Computed values

## BiSbF8 (P21/m, monoclinic)
r2SCAN+rVV10 results
percentage change in lattice constant a for a volume change of 1%: 0.52
relative change in lattice constant b (%) for a volume expansion of 1%: 0.33
percent change in lattice parameter c per 1% change in volume: 0.17

## BiAlMg2O6 (R3, rhombohedral)
r2SCAN+D3(BJ)-ATM results
mean clamped-ion dielectric constant: 4.013
static refractive index n(0) averaged over directions: 2.003
Δn (ne − no): -0.148

## Sn2CdMgAs4 (I-4, tetragonal), positive charge carriers (holes)
HSE06 + SOC results
(S²σ/τ)_max at room temperature: 7.5 ×10¹⁰ W/(m K² s)
(S²σ/τ)_max at T = 600 K: 27 ×10¹⁰ W/(m K² s)
(S²σ/τ)_max at T = 900 K: 52 ×10¹⁰ W/(m K² s)

## germanium monosulfide (Imm2, orthorhombic)
r2SCAN+rVV10 results
remark: elastically unstable
elastic stiffness C44: -11.6 GPa
elastic stiffness C55: 35.0 GPa
elastic stiffness C66: -8.2 GPa

## SnHgCu2Se2S2 (Fmm2, orthorhombic), positive charge carriers (holes)
HSE06 + SOC results
thermopower at room temperature for a doping level of 1e+19 cm⁻³: 319 μV K⁻¹
thermopower at room temperature for a doping level of 1e+20 cm⁻³: 160 μV K⁻¹
thermopower at room temperature for a doping level of 1e+21 cm⁻³: 59 μV K⁻¹

## A15 Mo3Sn (Pm-3n)
DFT (r2SCAN) results
critical temperature for superconductivity with Coulomb parameter μ* = 0.10: 2.3 K
critical temperature for superconductivity with Coulomb parameter μ* = 0.16: 0.60 K

## C28H24N4O14S6 (P-1, triclinic)
r2SCAN+rVV10 results
energy above the convex hull: 404 meV/atom
atomization energy per atom: 4.79 eV/atom
calculated density: 1.77 g/cm^3

## MgCu2-type Fe2Zr, neutral Vac(Fe) defect, in the iron-rich limit
DFT (r2SCAN) results
formation energy before relaxation: 3.04 eV
change in total magnetic moment: -3.1 μ_B

## BaK8Te6 (I-42m, tetragonal)
r2SCAN+rVV10 results
electric field gradient Vzz at K: 0.48 ×10²¹ V/m²
EFG asymmetry parameter η at the K site: 0.47
magnitude of CQ(K): 0.697 MHz
max. NQR freq. (K): 0.361 MHz
electric field gradient Vzz at Ba: 9.29 ×10²¹ V/m²
EFG asymmetry parameter η at the Ba site: 0.00

## Cu3TaTe2S2 (Cmm2)
DFT (r2SCAN) results
k²_max (thickness-shear mode): 1.8 %
thin-film piezo coefficient e31f (max.): 0.16 C m⁻²
highest figure of merit for piezoelectric energy harvesting: 0.42 GPa

## ZrI4 (C2/c)
r2SCAN+rVV10 results
energy offset between the first and second valence bands: 0.00 eV

## scandium tantalate (Cmmm, orthorhombic)
MACE-MPA-0 (machine-learned potential) results
remark: without LO-TO splitting
highest Γ-point phonon frequency: 774 cm⁻¹